crystal & symmetry & functional & result \\
\hline
TiO2 & P4_2/nmc, No. 137 & PET-MAD-S 1.6 (machine-learned potential) & cell volume V (6 atoms) 59.35 Å³; volume per atom 9.891 Å³ \\
Ni3C & R-3c & PET-OMat-S (machine-learned potential) & unit cell volume (hexagonal axes, Z = 6) 235.2 Å³; volume per atom 9.802 Å³ \\
GaAuSc & P6_3mc, No. 186 & PET-MAD-S 1.6 (machine-learned potential) & unit cell volume 110.8 Å³; number of formula units Z 2 \\
MgB2C2 & I4/mcm & r²SCAN & conventional cell volume 181.7 Å³; number of formula units Z 4 \\
ScAg2YO4 & Pnnm, No. 58 & r²SCAN & unit cell volume 241.6 Å³; number of atoms in the cell 16 \\
Zn2SeTe & R3m, No. 160 & PBEsol & volume of the unit cell (hexagonal axes) 301.0 Å³; number of formula units Z 3 \\
RuMgLaBaO6 & I-4, No. 82 & r²SCAN & unit cell volume (Z = 2) 253.2 Å³; volume per atom 12.66 Å³ \\
Th3Ca2Ge3 & P6_3/mcm, No. 193 & PBEsol & volume of the conventional unit cell 416.6 Å³; number of formula units Z 2 \\
ScLaO3 & R3c, No. 161 & revTPSS & volume of the unit cell (hexagonal axes, Z = 6) 404.5 Å³ \\
rhombohedral BaTiO3 & R3m & MACE-MPA-0 (machine-learned potential) & unit cell volume (hexagonal axes, 15 atoms) 202.2 Å³ \\
SrCs2H4 & I4/mmm, No. 139 & sX-LDA & unit cell volume (Z = 2) 337.2 Å³ \\
WZrO5 & Pmn2_1, No. 31 & PET-OMAD-S (machine-learned potential) & cell volume V 200.2 Å³; number of atoms in the cell 14 \\
AgLi3 & Fm-3m, No. 225 & PET-MAD-S 1.6 (machine-learned potential) & volume of the unit cell (16 atoms) 264.3 Å³ \\
zircon-type VLuO4 & - & r²SCAN & unit cell volume 307.9 Å³; number of formula units Z 4 \\
ZrBa3O5 & I4/mcm, No. 140 & r²SCAN & unit cell volume (36 atoms) 673.2 Å³ \\
MnAg2LuO4 & C2/m, No. 12 & PBE & unit cell volume 226.3 Å³; number of atoms in the cell 16 \\
GeO2 & Pnma, No. 62 & PET-OMat-S (machine-learned potential) & conventional cell volume 156.7 Å³; number of formula units Z 4 \\
HgMg3Se4 & Pm-3m, No. 221 & PBEsol & cell volume 168.9 Å³; number of atoms in the cell 8 \\
SnHfSr2O6 & I4/m, No. 87 & SevenNet-0 (machine-learned potential) & unit cell volume 276.8 Å³; number of atoms in the cell 20; volume per atom 13.84 Å³ \\
TiGe2 & Cmcm & PBE & unit cell volume 196.6 Å³; number of atoms in the cell 12; volume per atom 16.38 Å³ \\
TiAlCsO4 & Pna2_1, No. 33 & r²SCAN & unit cell volume 513.2 Å³; number of atoms in the cell 28 \\
Pb7La & P4/mmm, No. 123 & r²SCAN & volume of the unit cell (Z = 1) 246.5 Å³; volume per atom 30.81 Å³ \\
Cu & - & CHGNet 0.3.0 (machine-learned potential) & unit cell volume 47.32 Å³; number of atoms in the cell 4 \\
ZrHf2N & Immm, No. 71 & r²SCAN & conventional cell volume 141.4 Å³; number of atoms in the cell 8 \\